Calculated properties

crystal, space group, functional, result
Ga₂SbTe₄, "I4/m, no. 87", PET-OMAD-S (machine-learned potential), volume of the unit cell (14 atoms) 417.7 Å³; volume per atom 29.84 Å³
titanium vanadium iridium oxide Ti₃VIr₂O, "Fd3̄m, no. 227", r2SCAN, volume of the unit cell (112 atoms) 1518 Å³; volume per atom 13.55 Å³
sodium indium gallium germanide Na₂InGaGe₄, "Cc, no. 9", r2SCAN, volume of the unit cell 714.2 Å³; number of formula units Z 4; volume per atom 22.32 Å³
tungsten molybdenum selenide WMo₃Se₈, "Pmm2, no. 25", GFN1-xTB (tight binding), volume of the unit cell 236.8 Å³; number of formula units Z 1; volume per atom 19.74 Å³